DFT results

orthorhombic K₂SrBr₄ (potassium strontium bromide) (#55) / r2SCAN+rVV10 / elastic shear modulus 8.1 GPa / elastic modulus 21.2 GPa / Poisson's ratio ν 0.30 / mass per unit volume 3.24 g cm⁻³ / bulk modulus B 17.5 GPa / A^U 0.35
tetragonal ZrNiBC (#129) / r2SCAN meta-GGA / elastic shear modulus 121 GPa / elastic modulus 309 GPa / Poisson's ratio ν 0.27 / mass per unit volume 6.73 g cm⁻³ / bulk modulus B 227 GPa / A^U 0.31
rhombohedral Sc₂BiSb (scandium bismuth antimonide) (#166) / r2SCAN meta-GGA / elastic shear modulus 38 GPa / elastic modulus 96 GPa
rhombohedral Cr₂GaC (chromium gallium carbide) (#166) / r2SCAN meta-GGA / elastic shear modulus 86.3 GPa / elastic modulus 216 GPa / Poisson's ratio ν 0.25 / mass per unit volume 6.48 g cm⁻³ / bulk modulus B 143 GPa / A^U 0.16; vs lab value: Cr2GaC (MAX 211): bulk modulus 188 GPa (anvil cell compression); Cr2GaC (P63/mmc): density 6.81 g/cm³ (theoretical density from lattice parameters)